At the r²SCAN level, Zr3TiZn2 in P4/mmm shows an E above hull of 18 meV per atom, a cohesive energy of the solid of 4.31 eV per atom, an electronic density of states at the Fermi level N(E_F) of 0.71 per eV per atom, an unrenormalised electronic heat capacity coefficient of 10.08 mJ/(mol K²) and a mass density of 6.51 g/cm³.
At the r²SCAN+U level, Cr3FeMn2O8 in R-3m, rhombohedral shows an isochoric molar heat capacity at 50 K of 22 J/(mol K), an isochoric molar heat capacity at 100 K of 83 J/(mol K), an isochoric molar heat capacity at 200 K of 196 J/(mol K), an isochoric molar heat capacity at 298 K of 260 J/(mol K), an isochoric molar heat capacity at 600 K of 322 J/(mol K) and an isochoric molar heat capacity at 1000 K of 339 J/(mol K).
At the r²SCAN level, Sn2CoMg2 in C2/c, monoclinic shows an E above hull of 149 meV per atom, a cohesive energy of the solid of 2.94 eV per atom, an electronic density of states at the Fermi level N(E_F) of 0.51 per eV per atom, an unrenormalised electronic heat capacity coefficient of 5.95 mJ/(mol K²), a mass density of 5.26 g/cm³ and a formation energy with SOC of -0.008 eV per atom.
At the PBEsol, harmonic level, Th2SeI2 in R-3m shows an edge ratio ν_high/ν_low of the lowest-frequency vibrational band gap calculated with PBEsol (1 if no gap opens) of 1.18, a PBEsol zero-point energy of 20.3 meV per atom and a S_vib (298 K, PBEsol) of 230.5 J/(mol K).
According to r²SCAN, harmonic, at constant volume, AlCuMgLi in F-43m, cubic has a constant-volume heat capacity at 298 K (r2SCAN, harmonic approximation) of 87.6 J/(mol K).
According to r²SCAN, β-pyrochlore Os2KO6 has an E above hull of 20 meV per atom, a cohesive energy of the solid of 5.11 eV per atom, an electronic density of states at the Fermi level N(E_F) of 0.25 per eV per atom, an unrenormalised electronic heat capacity coefficient of 5.31 mJ/(mol K²), a mass density of 6.67 g/cm³ and a formation energy with SOC of -1.324 eV per atom. Measurements on it find a Sommerfeld coefficient of 71.01 mJ/(mol K²) (β-pyrochlore, approximate).
At the r²SCAN level, ZnY3N in Cmcm, orthorhombic shows an E above hull of 71 meV per atom, a cohesive energy of the solid of 4.63 eV per atom, an electronic density of states at the Fermi level N(E_F) of 0.45 per eV per atom, an unrenormalised electronic heat capacity coefficient of 5.35 mJ/(mol K²) and a mass density of 5.36 g/cm³.
At the r²SCAN level, Zn3Ti3Hf2 in Pmmm, orthorhombic shows an E above hull of 56 meV per atom, a cohesive energy of the solid of 4.05 eV per atom, an electronic density of states at the Fermi level N(E_F) of 0.61 per eV per atom, an unrenormalised electronic heat capacity coefficient of 11.60 mJ/(mol K²), a mass density of 8.43 g/cm³ and a formation energy with SOC of -0.154 eV per atom.
At the r²SCAN level, Mg12InGa6 in R-3 shows an E above hull of 75 meV per atom, a cohesive energy of the solid of 2.18 eV per atom, an electronic density of states at the Fermi level N(E_F) of 0.35 per eV per atom, an unrenormalised electronic heat capacity coefficient of 15.8 mJ/(mol K²) and a mass density of 3.61 g/cm³.
According to r²SCAN, AlZr3 in Pm-3n, cubic has an E above hull of 53 meV per atom, a cohesive energy of the solid of 5.42 eV per atom, an electronic density of states at the Fermi level N(E_F) of 0.92 per eV per atom, an unrenormalised electronic heat capacity coefficient of 8.64 mJ/(mol K²) and a mass density of 5.86 g/cm³. In experiments on AlZr3 (Pm-3m), the density is 5.971 g/cm³ (X-ray density).
At the PBEsol+DMFT level, ZnNiCa in Imma, orthorhombic shows a Sommerfeld coefficient of 5.166 mJ/(mol K²).
At the PBEsol+DMFT level, Pt2V in I4/mmm, tetragonal shows a Sommerfeld coefficient of 8.184 mJ/(mol K²).
According to PBEsol+DMFT, YRu2NiGa4 in R-3m (on the lattice of YCo2NiGa4) has a Sommerfeld coefficient of 9.160 mJ/(mol K²).
At the PBEsol+DMFT level, NbTaC2 in P-6m2, hexagonal (P = 5 GPa) shows a Sommerfeld coefficient of 3.440 mJ/(mol K²).
At the r²SCAN level, GaAlN2 in P3m1 shows a mean atomic volume V_at (T = 300 K) of 10.99 A^3/atom, a density at room temperature of 4.71 g/cm³, a B_static of 204 GPa, a K(T = 0 K) of 199 GPa, a K(T = 300 K) of 199 GPa and an isobaric heat capacity at room temperature of 65.6 J/(mol K).
At the r²SCAN level, RuScB4 in Cmmm, orthorhombic shows an E above hull of 31 meV per atom, a cohesive energy of the solid of 6.52 eV per atom, an electronic density of states at the Fermi level N(E_F) of 0.19 per eV per atom, an unrenormalised electronic heat capacity coefficient of 2.70 mJ/(mol K²) and a mass density of 5.56 g/cm³.
According to r²SCAN, Sn2ZnSc6 in P-62m, hexagonal has an E above hull of 25 meV per atom, a cohesive energy of the solid of 4.09 eV per atom, an electronic density of states at the Fermi level N(E_F) of 0.55 per eV per atom, an unrenormalised electronic heat capacity coefficient of 11.61 mJ/(mol K²), a mass density of 4.60 g/cm³ and a formation energy with SOC of -0.522 eV per atom.
According to r²SCAN, harmonic, at constant volume, SrGe2 in I41/amd, tetragonal has a constant-volume heat capacity at 298 K (r2SCAN, harmonic approximation) of 72.3 J/(mol K).
At the r²SCAN level, Mn5As in C2/m, monoclinic shows an E above hull of 81 meV per atom, a cohesive energy of the solid of 3.27 eV per atom, an electronic density of states at the Fermi level N(E_F) of 0.59 per eV per atom, an unrenormalised electronic heat capacity coefficient of 8.40 mJ/(mol K²) and a mass density of 6.78 g/cm³.
At the r²SCAN level, MgAg2SiS4 in I-4, tetragonal shows a 50 K vibrational entropy of 45.6 J/(mol K), a 100 K vibrational entropy of 100.8 J/(mol K), a 200 K vibrational entropy of 190.4 J/(mol K), a 298 K vibrational entropy of 256.8 J/(mol K), a 600 K vibrational entropy of 387.2 J/(mol K) and a 1000 K vibrational entropy of 486.4 J/(mol K).
According to PBEsol+DMFT, MnFe3Ni3 in R3m has a Sommerfeld coefficient of 69.433 mJ/(mol K²).
According to PBEsol+DMFT, the (100) surface of BaCoAuP in P4/nmm (3.8 Å film) has a Sommerfeld coefficient of 3.564 mJ/(mol K²).
According to PBEsol+DMFT, MnAl6Sn2 in P-62m has a Sommerfeld coefficient of 23.265 mJ/(mol K²).
At the r²SCAN level, GaNi4Ca4 in C2/m, monoclinic shows an E above hull of 16 meV per atom, a cohesive energy of the solid of 3.53 eV per atom, an electronic density of states at the Fermi level N(E_F) of 0.51 per eV per atom, an unrenormalised electronic heat capacity coefficient of 10.80 mJ/(mol K²) and a mass density of 4.24 g/cm³.